* ZnTlCsF4 [P2_1/m]: r2SCAN volume 20.0 Å³/atom
* Cs2KGdBr6 [Fm-3m]: r2SCAN+rVV10 electrons per atom (filled shells, Cs 5p) 6.0, band centre from the valence band top (filled shells, Cs 5p) -6.75 eV, electrons per atom (filled shells, K 3p) 6.0, band centre from the valence band top (filled shells, K 3p) -11.37 eV, electrons per atom (filled shells, Gd 5d) 1.8, electrons per atom (filled shells, Gd 4f) 7.1